Compound; Symmetry; Method; Remark; Magnetic moment [μB/formula unit]
Al1 Co1 Nb1 Ru1; F4̄3m, cubic; LDA+SOC; other calculations of this phase find no net moment; 0.75
Ce3 Ni2 O6; I4/mmm, tetragonal; r2SCAN-L; "doubtful; another spin order may be lower"; 3.69
Ni5MnO6; P3112; r2SCAN+U; the magnetic order is undecided; 3.0
Co1 Fe1 Si1; Pnma, orthorhombic; DFT (PBEsol); -; 2.33